Compound & Space group & Case & Theory & Remark & Result \\
\hline
gamma-BiB3O6 & P21/c & interstitial H & HSE06 hybrid DFT & - & transition level above valence band (+1/-1) 3.86 eV; transition level below conduction band (+1/-1) 1.08 eV \\
tetragonal AgMg2InSe4 & I-42m & Sr dopant on an Ag site (Sr_{Ag}) & HSE06 hybrid DFT & - & transition level above valence band (+1/0) 2.18 eV; transition level below conduction band (+1/0) 0.04 eV \\
BaBi2B4O10 & P21/c & interstitial O & r2SCAN with HSE06 band edges & - & transition level above valence band (+2/+1) 0.64 eV; transition level below conduction band (+2/+1) 4.06 eV; transition level above valence band (+1/0) 1.03 eV; transition level below conduction band (+1/0) 3.67 eV; transition level above valence band (0/-2) 2.10 eV; transition level below conduction band (0/-2) 2.60 eV \\
cubic BaZn3Sn4O12 & Im-3 & Sn antisite on the Zn site (Sn_{Zn}) & r2SCAN with HSE06 band edges & further charges may be stable & transition level above valence band (+2/+1) 2.93 eV; transition level below conduction band (+2/+1) 0.03 eV; transition level above valence band (+1/0) 2.95 eV; transition level below conduction band (+1/0) 0.01 eV \\
tetragonal Cu2MgSnTe4 & I-42m & Zn dopant on a Cu site (Zn_{Cu}) & r2SCAN+rVV10 with HSE06 band edges & - & transition level above valence band (+1/0) 0.90 eV; transition level below conduction band (+1/0) 0.03 eV \\
ordered Hf0.5Zr0.5O2 & Pc & Y-Y pair (Y_{Hf}–Y_{Hf}), ordered alloy & HSE06 hybrid DFT & the host may rearrange around Y_Hf–Y_Hf(+2); the host may rearrange around Y_Hf–Y_Hf(+1) & transition level above valence band (+2/+1) 0.48 eV; transition level below conduction band (+2/+1) 5.10 eV \\
rhombohedral ordered In1.5Al0.5O3 & R-3 & N dopant on an O site (N_{O}), crystallographic site 18f, atomic coordinates (0.02, 0.2, 0.4) & r2SCAN with HSE06 band edges & - & transition level above valence band (0/-1) 2.10 eV; transition level below conduction band (0/-1) 1.23 eV \\
ZnRh2Se4 & Fd-3m & Br on Se's site & r2SCAN with HSE06 band edges & further charges may be stable & transition level above valence band (+1/0) 1.31 eV; transition level below conduction band (+1/0) 0.02 eV \\
glassy HfSiO (atomic ratio Hf:Si:O = 16.7:16.7:66.7) & - & Ge dopant on a Hf site (Ge_{Hf}), site average & r2SCAN meta-GGA & the same calculation in HSE06 failed its lab check; a learned potential made the glass & transition level above valence band (+1/0) 0.03 eV; transition level above valence band (0/-1) 3.15 eV; transition level above valence band (-1/-2) 2.59 eV; transition level above valence band (0/-2) 2.87 eV \\
Ruddlesden-Popper K3Zn2F7 & - & Li dopant on a Zn site (Li_{Zn}) & DD-RSH-CAM & further charges may be stable & transition level above valence band (0/-1) 2.31 eV; transition level below conduction band (0/-1) 8.94 eV \\
baddeleyite (zirconium dioxide) & - & Sc-H pair (Sc_{Zr}–H_{i}) & PBE0 & - & transition level above valence band (+1/0) 0.77 eV; transition level above valence band (0/-2) 4.66 eV \\
zincblende Ge0.5Si0.5 & - & La dopant on a Si site (La_{Si}) & r2SCAN with HSE06 band edges & - & transition level above valence band (0/-1) 0.69 eV; transition level below conduction band (0/-1) 0.41 eV \\
monoclinic C11H13ClN2O2 & P21 & N vacancy (V_{N}) & DD-RSH-CAM & - & transition level above valence band (+1/0) 0.15 eV; transition level below conduction band (+1/0) 5.67 eV; transition level above valence band (0/-1) 4.17 eV; transition level below conduction band (0/-1) 1.65 eV \\
triclinic Na2Ba2UO2S4 & P-1 & F dopant on an O site (F_{O}) & HSE06 hybrid DFT & - & transition level above valence band (+1/0) 0.70 eV; transition level below conduction band (+1/0) 1.86 eV \\
rhombohedral tricalcium tungstate (Ca3WO6) & R-3 & Cl dopant on an O site (Cl_{O}), crystallographic site 18f, atomic coordinates (0.03, 0.19, 0.4) & HSE06 hybrid DFT & further charges may be stable & transition level above valence band (+1/0) 4.10 eV; transition level below conduction band (+1/0) 0.77 eV \\
glassy TiO (atomic ratio Ti:O = 33.3:66.7) & - & O self-interstitial (O_{i}), site average & HSE06 hybrid DFT & this method failed its lab check; a learned potential made the glass & transition level above valence band (+1/0) 1.77 eV; transition level below conduction band (+1/0) 2.47 eV; transition level above valence band (0/-1) 2.74 eV; transition level below conduction band (0/-1) 1.50 eV; transition level above valence band (-1/-2) 1.69 eV; transition level below conduction band (-1/-2) 2.55 eV \\
Ba3Sn2 & P43212 & N on Sn's site & DD-RSH-CAM & - & transition level above valence band (+1/-1) 0.52 eV; transition level below conduction band (+1/-1) 0.14 eV \\
MgCdSi2As4 & I-4 & Mg vacancy & r2SCAN with HSE06 band edges & further charges may be stable & transition level above valence band (-1/-2) 0.70 eV; transition level below conduction band (-1/-2) 1.19 eV \\
Sr2GaSbO6 & I4/m & Fe on Ga's site & HSE06 hybrid DFT & - & transition level above valence band (+2/+1) 0.07 eV; transition level below conduction band (+2/+1) 3.17 eV; transition level above valence band (+1/0) 0.27 eV; transition level below conduction band (+1/0) 2.97 eV \\
Mg4Nb2O9 & P-3c1 & interstitial Nb & HSE06 hybrid DFT & - & transition level above valence band (+1/0) 4.35 eV; transition level below conduction band (+1/0) 0.92 eV; transition level above valence band (0/-1) 4.56 eV; transition level below conduction band (0/-1) 0.71 eV \\
4H-silicon carbide & P63mc & B-Ga pair (B_{Si}–Ga_{Si}) & HSE06 hybrid DFT & - & transition level above valence band (0/-1) 0.45 eV; transition level below conduction band (0/-1) 2.69 eV; transition level above valence band (-1/-2) 0.98 eV; transition level below conduction band (-1/-2) 2.16 eV \\
ZnInGaO4 & R3m & Er on In's site & DD-RSH-CAM & 4f levels left out & transition level above valence band (+1/0) 1.06 eV; transition level below conduction band (+1/0) 3.41 eV \\
rhombohedral Ba6SrZr(BO3)6 & R-3 & Ba vacancy (V_{Ba}) & DD-RSH-CAM & further charges may be stable & transition level above valence band (0/-1) 2.35 eV; transition level below conduction band (0/-1) 5.61 eV; transition level above valence band (-1/-2) 2.72 eV; transition level below conduction band (-1/-2) 5.24 eV \\
tetragonal LaAuO & P4/nmm & O vacancy (V_{O}) & r2SCAN with HSE06 band edges & The perfect crystal gains by a distortion that a defect or a carrier set off in another calculation, so it is probably unstable at 0 K, and these numbers are for the undistorted form; Its formation energy is below zero at every Fermi level, so either the crystal takes up this defect in bulk, or a competing phase that would limit it isn't listed & transition level above valence band (+2/+1) 0.34 eV; transition level below conduction band (+2/+1) 0.04 eV; transition level above valence band (+1/0) 0.37 eV; transition level below conduction band (+1/0) 0.01 eV \\